Calculated properties

Calculations on LaRuSn [P4/nmm, #129] with PBEsol+DMFT yield a maximum long-time d-shell magnetic moment in the paramagnetic phase of 0.075 μ_B, a highest instantaneous on-site magnetic moment of the d electrons of 1.488 μ_B and a quasiparticle mass enhancement of 1.074.